{"compound": "Ba2Cu3AgAs4", "space_group": "P-4m2", "method": "r²SCAN", "cell volume [Å³]": 207.5, "number of formula units Z": 1}
{"compound": "Ge₆Si", "space_group": "R-3, rhombohedral", "method": "r²SCAN+rVV10", "unit-cell volume (hexagonal axes, 42 atoms) [Å³]": 931.1}
{"compound": "HgAg₂GeSe₃S", "space_group": "Cm, monoclinic", "method": "HSE06+D3", "unit cell volume [Å³]": 392.0, "number of formula units Z": 2, "volume per atom [Å³]": 24.50}
{"compound": "ZrY₂O₅", "space_group": "P2₁/c, monoclinic", "method": "r²SCAN", "cell volume V [Å³]": 501.1, "number of formula units Z": 4}
{"compound": "Y₄N₂STeSe", "space_group": "P1, triclinic", "method": "HSE", "cell volume V (Z = 1) [Å³]": 207.1}
{"compound": "Na2LaTlI6", "space_group": "R3", "method": "vdW-DF", "volume of the unit cell (hexagonal axes, 30 atoms) [Å³]": 1395}
{"compound": "VTi₂Si₃", "space_group": "Amm2, orthorhombic", "method": "HISS", "unit cell volume [Å³]": 163.6, "number of atoms in the cell": 12}
{"compound": "cuprite (Cu₂O)", "method": "PET-MAD-S 1.6 (machine-learned potential)", "unit cell volume (Z = 2) [Å³]": 76.31}
{"compound": "Ca₂NaIO₆", "space_group": "P2₁/c, monoclinic", "method": "r²SCAN", "cell volume [Å³]": 253.4, "number of atoms in the cell": 20}
{"compound": "NiIrBa₂", "space_group": "R3m, rhombohedral", "method": "HSE06+D3(BJ)", "cell volume V (hexagonal axes) [Å³]": 366.8, "number of atoms in the cell": 12}
{"compound": "alpha-Sn", "space_group": "Fd-3m, cubic", "method": "PET-OMat-S (machine-learned potential)", "cell volume V [Å³]": 294.6, "number of atoms in the cell": 8}
{"compound": "BaCuSb", "space_group": "P-6m2", "method": "DFT-LDA", "volume of the unit cell (3 atoms) [Å³]": 81.39}
{"compound": "CaNa₄Sb₂", "space_group": "R-3m, rhombohedral", "method": "MS-PBEl", "unit-cell volume (hexagonal axes, Z = 3) [Å³]": 623.7}
{"compound": "ScGaO", "space_group": "P21/c", "method": "r²SCAN", "volume of the unit cell (72 atoms) [Å³]": 1032}
{"compound": "CoAgAl", "space_group": "F-43m", "method": "EAM (force field)", "remark": "not the ground state", "cell volume (Z = 4) [Å³]": 210.1}
{"compound": "SnInAg₄Sb₂", "space_group": "Pmm2, orthorhombic", "method": "OFR2", "unit-cell volume [Å³]": 176.3, "number of formula units Z": 1}
{"compound": "SnLa₂Te", "space_group": "I4₁/amd, tetragonal", "method": "r²SCAN+rVV10", "volume of the conventional unit cell [Å³]": 556.2, "number of formula units Z": 4}
{"compound": "Hg₂SSe", "space_group": "I-42d, tetragonal", "method": "HSE12s", "unit-cell volume [Å³]": 440.7, "number of formula units Z": 4, "volume per atom [Å³]": 27.54}
{"compound": "MoCrNb₂", "space_group": "P4/mmm, tetragonal", "method": "GGA-PBEsol", "unit cell volume (Z = 1) [Å³]": 61.59}
{"compound": "IrCrO₄", "space_group": "I4₁md, tetragonal", "method": "r²SCAN", "unit cell volume (Z = 4) [Å³]": 243.4}
{"compound": "NaAlCrF6", "space_group": "Imma", "method": "r²SCAN+U", "cell volume V (36 atoms) [Å³]": 455.8}
{"compound": "VTaSi4", "space_group": "C2/m", "method": "r²SCAN", "unit-cell volume (12 atoms) [Å³]": 163.2, "volume per atom [Å³]": 13.60}
{"compound": "In₄Rh₂IrBa", "space_group": "C2/m, monoclinic", "method": "GGA-PBEsol", "conventional cell volume (16 atoms) [Å³]": 352.1}
{"compound": "CsRbSe", "space_group": "F-43m", "method": "MS2", "unit cell volume [Å³]": 562.0, "number of atoms in the cell": 12}